Computed values

Formula, Space group, Case, Method, Result
rhombohedral NaScS2, R-3m, -, "G0W0 from r²SCAN, with spin-orbit coupling where it matters, at 300 K", DOS mass of electrons mde from G0W0 quasiparticle bands 1.86 m_0
orthorhombic ordered Sc0.75In0.25N, Pmmm, +2.4% biaxial strain in the (010) plane, PBEsol on HSE06 bands + spin-orbit coupling, "orientation-averaged electron mobility at room temperature 262.4 cm²/Vs; electron mobility μn (avg. in strained plane, T = 300 K) 349.0 cm²/Vs; μe at room temperature (⊥ strained plane) 89.42 cm²/Vs; direction-averaged hole drift mobility at room temperature 131.6 cm²/Vs; mean in-plane hole mobility at room temperature (plane of strain) 98.12 cm²/Vs; p-type carrier mobility at room temperature, perpendicular to the plane of applied strain 198.4 cm²/Vs"
orthorhombic Sr4Pd3Sn, Pmm2, -, r2SCAN, ΔEf -0.61 eV per atom
orthorhombic HoOsB2, Pnma, -, r2SCAN, ħω_p 1.88 eV; r.m.s. Fermi speed 2.17 ×10⁵ m/s; resistivity–mean free path product (ρλ) 32.5 ×10⁻¹⁶ Ω m²; smallest intraband plasma frequency 1.70 eV; ħω_p (max) 2.06 eV; resistivity–mean free path product along the best axis 28.7 ×10⁻¹⁶ Ω m²